* Rb₃CaAs₂O₆ (space group P3̄m1): r²SCAN avg. Bader charge (Rb) 0.84 e, avg. Bader charge (Ca) 1.64 e, avg. Bader charge (As) 1.78 e, avg. Bader charge (O) -1.29 e
* cadmium beryllium selenide CdBe₂Se₃ (space group Cmc2₁), temperature: 900, bands: hse06, carriers: electrons, doping: 19: derived from AMSET without the carriers' screening of phonons (r²SCAN's bands fitted to HSE06's, with spin-orbit coupling), and from the phonons' Boltzmann equation (r²SCAN+rVV10) dimensionless figure of merit at 900 K, optimised over electron concentration, with the phonon thermal conductivity scaled from 300 K 0.104
* La-Ni-In compound La₂Ni₄In₃ (space group Cmce): r²SCAN imaginary part of the interband dielectric function at 3 eV 14, imaginary part of the interband dielectric function at 5 eV 8.3
* Mg-Fe-Pd compound MgFePd₂ (space group P4/mmm): r²SCAN interband ε2 averaged over 800–2500 nm 47
* lithium nickel phosphide Li₃Ni₇P₄ (space group C2/m): r²SCAN K0 141 GPa
* Sc2SbO2 (space group I4/mmm): SevenNet-l3i5 (machine-learned potential) (remark: without LO-TO splitting) highest-frequency Γ mode without LO–TO splitting 504 1/cm
* AgSnCl3 (space group P1): PBEsol G_Hill 2.81 GPa, E_Hill 7.86 GPa, Poisson's ratio from the Hill-averaged bulk and shear moduli 0.399, longitudinal sound velocity vl (polycrystalline) 2.133 km s⁻¹, polycrystalline transverse sound velocity 0.876 km s⁻¹
* Sr-Tl-Sn compound Sr₄TlSn₃ (space group Pmm2): r²SCAN 5p-projected electron count per Sn site in the occupied bands 3.6, mean energy of the filled tin 5p states measured from the Fermi level -1.85 eV